Pd₉AlIn₂ (space group Immm, No. 71), under biaxial strain of +2.4% in the (001) plane, other dimensions fixed | r2SCAN | mean distance to the nearest neighbour: 2.722 Å | shortest distance from In to its first shell of neighbours: 2.823 Å | longest distance from In to its first shell of neighbours: 2.927 Å
ZrRuSn (space group P6̄2m, No. 189), lattice parameters set to ZrRuAl values | PBEsol | mean distance to the nearest neighbour: 2.668 Å | mean distance from the Sn site to its 4 nearest neighbours: 2.621 Å
WSSe (space group Pm, No. 6), +2.25% strain along [001], no Poisson relaxation | r2SCAN+D3(BJ) | mean distance to the nearest neighbour: 2.447 Å | shortest distance from S to its first shell of neighbours: 2.399 Å | longest distance from S to its first shell of neighbours: 2.420 Å
BaPtPb (space group P2₁3, No. 198), lattice parameters set to BaPtGe values | r2SCAN | mean distance to the nearest neighbour: 2.741 Å | mean distance from the Pb site to its 3 nearest neighbours: 2.537 Å
DyPtPb (space group F4̄3m, No. 216), lattice parameters set to DyAuPb values | PBEsol | mean distance to the nearest neighbour: 2.935 Å | mean distance from the Pt site to its 8 nearest neighbours: 2.935 Å
CePdBi (space group P6₃/mmc, No. 194), lattice parameters set to CePdSb values | PBEsol | mean distance to the nearest neighbour: 2.843 Å | mean distance from the Bi site to its 3 nearest neighbours: 2.630 Å
Mg₂Cd₂STe₃ (space group Cm, No. 8), (010) slab, d_slab = 8.9 Å | HSE06 | mean distance to the nearest neighbour: 2.614 Å | distance between the film's outermost nuclei: 7.441 Å | shortest distance between two atoms: 2.398 Å
NbSnAs (space group P4/nmm, No. 129), lattice parameters set to NbGeAs values | r2SCAN | mean distance to the nearest neighbour: 2.597 Å | mean distance from the Sn site to its 8 nearest neighbours: 2.686 Å
In₂Al₄PSb₅ (space group Cm, No. 8), under biaxial strain of -3.6% in the (001) plane, other dimensions fixed | HSE06 | mean distance to the nearest neighbour: 2.539 Å | shortest distance from P to its first shell of neighbours: 2.334 Å | longest distance from P to its first shell of neighbours: 2.540 Å
chalcopyrite CuAlS₂, under biaxial strain of +1% in the (001) plane, other dimensions fixed | HSE06 | mean distance to the nearest neighbour: 2.289 Å | shortest distance from Cu to its first shell of neighbours: 2.351 Å | longest distance from Cu to its first shell of neighbours: 2.351 Å
SnSi₂ (space group C2/m, No. 12), lattice parameters set to GeSi₂ values | r2SCAN | mean distance to the nearest neighbour: 2.311 Å | mean distance from the Sn site to its 4 nearest neighbours: 2.514 Å
MgCuF₄ (space group P2₁/c, No. 14) | HSE06 (remark: doubtful: two programs disagree under PBEsol) | mean distance to the nearest neighbour: 1.931 Å
UFe2Si2 (space group I4/mmm), +2.25% biaxial strain in the (001) plane, other dimensions held | PBEsol | mean distance to the nearest neighbour: 2.425 Å | shortest distance from U to its first shell of neighbours: 3.036 Å | longest distance from U to its first shell of neighbours: 3.375 Å
AuAg (space group Imma, No. 74), (001) slab, d_slab = 14.2 Å | r2SCAN | mean distance to the nearest neighbour: 2.882 Å | distance between the film's outermost nuclei: 12.35 Å | shortest distance between two atoms: 2.851 Å
Y8C2BiPb3 (space group Amm2), +1.6% biaxial strain in the (001) plane, other dimensions held | r2SCAN | mean distance to the nearest neighbour: 2.684 Å | shortest distance from Bi to its first shell of neighbours: 3.235 Å | longest distance from Bi to its first shell of neighbours: 3.473 Å
VHf₂TaC₄ (space group R3̄m, No. 166), (112̄0) slab, d_slab = 7.9 Å | r2SCAN | mean distance to the nearest neighbour: 2.107 Å | distance between the film's outermost nuclei: 6.379 Å | shortest distance between two atoms: 1.932 Å